{"compound": "Y₂OsC₂", "space_group": "No. 62", "method": "DFT (r2SCAN)", "net spin moment [Bohr magnetons per atom]": 0.00}
{"compound": "cubic GaN", "system": "Ge incorporated on the Ga sublattice, site fraction 1/16", "method": "optB88-vdW", "remark": "doubtful: it includes the strain energy of another functional's geometry", "energy of substitution [eV]": 2.23}